Simulation summary

HISS run on Pt3W (Pm-3m) finished: conventional cell volume (Z = 1) = 60.17 Å³, volume per atom = 15.04 Å³
DFT-r2SCAN run on TaB (Fm-3m) finished: volume of the conventional unit cell = 96.29 Å³, number of formula units Z = 4, volume per atom = 12.04 Å³
r2SCAN+rVV10 run on Ga2Co3 (R-3m) finished: unit-cell volume (hexagonal axes, 30 atoms) = 345.0 Å³
rigid-ion Morse (force field) run on Sn2SiGeO8 (Pmmm) finished: unit-cell volume = 125.0 Å³, number of atoms in the cell = 12
SCAN run on Sc4PS4 (I4/m) finished: cell volume V (Z = 2) = 356.6 Å³, volume per atom = 19.81 Å³
r2SCAN+U run on FeNa2O3 (Cc) finished: unit cell volume (24 atoms) = 276.5 Å³
DFT-PBEsol run on CuFeO(PO4) (C2/c) finished: unit cell volume = 350.1 Å³, number of atoms in the cell = 32
r2SCAN+rVV10 run on Pb2BaI6 (P-31m) finished: unit-cell volume (9 atoms) = 409.6 Å³, volume per atom = 45.51 Å³
DFT-HSE06 run on Au3Pt (Pmmm) finished: unit cell volume (4 atoms) = 67.58 Å³, volume per atom = 16.89 Å³
DFT-r2SCAN run on 15R-ZnS finished: unit-cell volume (hexagonal axes) = 586.6 Å³, number of atoms in the cell = 30
DFT-PBE run on NbTm3O7 (Amm2) finished: volume of the conventional unit cell (22 atoms) = 287.1 Å³
DFT-r2SCAN run on NbTi3C3N (P4/mmm) finished: volume of the unit cell (8 atoms) = 82.16 Å³
DFT-r2SCAN run on TcN (P63/mmc) finished: volume of the conventional unit cell (Z = 2) = 38.32 Å³, volume per atom = 9.580 Å³
DFT-r2SCAN run on TiMoN2 (Imm2) finished: volume of the conventional unit cell (Z = 2) = 78.52 Å³
PET-OMAD-S (machine-learned potential) run on VLi3O4 (P2/c) finished: unit cell volume (16 atoms) = 133.1 Å³
r2SCAN+D3(BJ) run on Hf2Sn2Se3S5 (Cm) finished: unit-cell volume = 578.3 Å³, number of formula units Z = 2